First-principles data

r2SCAN+rVV10 shifted to the HSE06 gap gives Sr$_3$Se$_2$S [P$\bar{3}$m1] a n$_o$(589 nm) of 2.23 and a refractive index along the c axis at 589 nm of 2.24. r2SCAN+rVV10 shifted to the HSE06 gap predicts that triclinic C10H9CdNO8 [P-1, No. 2] has a refractive index at 589 nm in a direction 43° from the a axis of 1.56, a refractive index at 589 nm in a direction 49° from the a axis of 1.84 and a principal refractive index at 589 nm (axis inclined 30° to c) of 1.85. r2SCAN+rVV10 shifted to the HSE06 gap predicts that C$_{30}$H$_{26}$Cu$_3$N$_4$O$_{10}$ [P$\bar{1}$] has a refractive index n at 45° from [010] (λ = 589 nm) of 1.63, a principal refractive index at 589 nm (axis inclined 53° to c) of 2.11 and a refractive index at 589 nm in a direction 28° from the a axis of 2.57. r2SCAN+U shifted to the HSE06 gap predicts that PrMn2O5 [Pbam] has a n (E ∥ a, λ = 589 nm) of 2.23, an index of refraction along b at a wavelength of 589 nm of 2.40 and a refractive index along the c axis at 589 nm of 2.41. r2SCAN shifted to the HSE06 gap predicts that CuY$_3$Se$_6$ [P2$_1$/m] has an index of refraction along b at a wavelength of 589 nm of 2.83, a refractive index at 589 nm in a direction 40° from the a axis of 2.99 and a principal refractive index at 589 nm (axis inclined 40° to c) of 3.03. r2SCAN+rVV10 shifted to the HSE06 gap gives Nb$_5$Ba$_6$S$_{17}$ [P1] a refractive index n at 44° from [010] (λ = 589 nm) of 2.78, a refractive index at 589 nm in a direction 48° from the a axis of 3.42 and a refractive index n at 47° from [010] (λ = 589 nm) of 3.74. r2SCAN+U shifted to the HSE06 gap predicts that WYBa$_2$O$_6$ [C2/m] has a refractive index (589 nm, nearly ⊥ ab plane) of 2.25, a refractive index at 589 nm in a direction 4° from the a axis of 2.32 and an index of refraction along b at a wavelength of 589 nm of 2.33. r2SCAN shifted to the HSE06 gap + SOC gives SrRaTe$_2$ [R$\bar{3}$m] a n$_o$(589 nm) of 2.49 and a refractive index along the c axis at 589 nm of 2.51. r2SCAN+rVV10 shifted to the HSE06 gap predicts that C$_{26}$H$_{10}$F$_2$N$_4$S$_2$ [P$\bar{1}$] has a principal refractive index at 589 nm (axis inclined 47° to c) of 1.05, a refractive index at 589 nm in a direction 21° from the a axis of 1.01 and a refractive index n at 36° from [010] (λ = 589 nm) of 2.18. r2SCAN shifted to the HSE06 gap gives Ba$_2$H$_3$Cl [P$\bar{3}$m1] a n$_o$(589 nm) of 2.04 and a refractive index along the c axis at 589 nm of 1.96. r2SCAN shifted to the HSE06 gap + SOC gives Bi6PuO12 [R-3] a n$_o$(589 nm) of 2.33 and a refractive index along the c axis at 589 nm of 2.40. r2SCAN+U shifted to the HSE06 gap predicts that NiTl$_2$O$_4$ [Ima2] has a n (E ∥ a, λ = 589 nm) of 2.59, an index of refraction along b at a wavelength of 589 nm of 2.60 and a refractive index along the c axis at 589 nm of 2.57. r2SCAN+rVV10 shifted to the HSE06 gap predicts that OsSe2Cl12 [Fdd2] has a n (E ∥ a, λ = 589 nm) of 2.41, an index of refraction along b at a wavelength of 589 nm of 2.42 and a refractive index along the c axis at 589 nm of 2.49. r2SCAN+rVV10 shifted to the HSE06 gap gives BiInK$_2$O [P2$_1$/m] an index of refraction along b at a wavelength of 589 nm of 3.07, a principal refractive index at 589 nm (axis inclined 22° to c) of 2.66 and a refractive index at 589 nm in a direction 45° from the a axis of 3.25. r2SCAN+rVV10 shifted to the HSE06 gap gives Ba$_2$As [Cmc2$_1$] a n (E ∥ a, λ = 589 nm) of 3.29, an index of refraction along b at a wavelength of 589 nm of 3.09 and a refractive index along the c axis at 589 nm of 3.43. r2SCAN shifted to the HSE06 gap predicts that HgCaNa$_2$F$_6$ [R3] has a n$_o$(589 nm) of 1.49 and a refractive index along the c axis at 589 nm of 1.48.